DFT results

Calculations on rhombohedral Cu$_3$ZnCr$_8$Se$_{16}$ (space group R3m) (temperature: 600 K) with DFT-r2SCAN (remark: metallic, and in good metals electrons carry most of the heat; the lattice part leaves out scattering by electrons, so may be too high) yield a lattice thermal conductivity (a) of 4.8 W/(m K), a lattice thermal conductivity (b) of 4.8 W/(m K) and a lattice thermal conductivity (c) of 5.1 W/(m K).
With DFT-r2SCAN, we obtain for monoclinic RhIr (space group C2/m) a field gradient Vzz (Rh) of 0.90 ×10²¹ V/m² and a field gradient's asymmetry (Rh) of 0.43.
Calculations on orthorhombic Ba$_4$Au$_3$Al (space group Pmm2) with DFT-r2SCAN yield a unscreened plasma energy of free electrons of 2.81 eV, a least unscreened plasma energy over polarisations of 1.62 eV, a lowest plasmon of 7.45 eV, a plasmonic quality −ε1/ε2 at 633 nm of 0.58, a sunlight absorbed by an opaque piece of 45 % and a daylight through a 10 nm film of 52 %.
With r2SCAN+rVV10, we obtain for Co(CH4N2S)2(SCN)2 (space group P-1) a bulk modulus of 23 GPa.
Calculations on Ca3Zn2In3 (space group Cmcm) with DFT-r2SCAN yield a width of hyperbolic range of 0.00 eV and a mean interband ε2 from 800 to 2500 nm of 30.
Calculations on hexagonal TiNbGeC (space group P$\bar{6}$m2) with DFT-r2SCAN yield an interband ε2 (0.5 eV) of 38, an interband ε2 (0.75 eV) of 35, an interband ε2 (1 eV) of 38, an interband ε2 (1.25 eV) of 28, an interband ε2 (1.5 eV) of 19 and an interband ε2 (2 eV) of 16.
Calculations on the Os (0001)/LaOCl (001) interface with r2SCAN+rVV10 (remark: this method failed a lab check: a work of adhesion's change between two substrates) yield a work of separation of 0.61 J/m², a work of adhesion (at most twice the metal's surface energy) of 0.61 J/m² and a contact angle of 146 degrees.
Calculations on tetragonal Zr$_3$Ru$_2$Cu (space group P4/mmm) with DFT (LDA) yield a density of states within about 0.2 eV of the Fermi level of 0.637 states/eV per atom.
Calculations on tetragonal Ca$_2$BiH (space group P4/nmm) with DFT-r2SCAN yield a vibrational free energy (50 K) of 55 meV/atom, a vibrational free energy (100 K) of 50 meV/atom, a vibrational free energy (200 K) of 32 meV/atom, a vibrational free energy (298 K) of 4 meV/atom, a vibrational free energy (600 K) of -118 meV/atom and a vibrational free energy (1000 K) of -336 meV/atom.
With r2SCAN+rVV10, we obtain for Pnma Sb$_2$Se$_3$ (101) deposited on I4/mmm Ba$_2$ZrO$_4$ (001) a work of separation of 0.301 J/m², a shortest distance across of 2.94 Å and an interface dipole of 1.10 eV.
Calculations on monoclinic C$_{10}$H$_{14}$ClN$_5$O$_4$ (space group P2$_1$/m) with r2SCAN+rVV10 yield a nearest neighbours (H–N) of 1.03 Å, a nearest neighbours (C–H) of 1.08 Å, a nearest neighbours (C–O) of 1.25 Å, a nearest neighbours (C–N) of 1.34 Å and a nearest neighbours (H–Cl) of 2.13 Å.
With DFT-r2SCAN, we obtain for Ta2MoO6 (space group P42/mnm) (remark: without LO-TO splitting) a highest zone-center phonon frequency of 847 cm⁻¹.